* Rb6SiF12 (R-3, No. 148): hybrid DFT (HSE06) maximum absolute local magnetic moment on F (atomic-sphere integration) 0.34 Bohr magnetons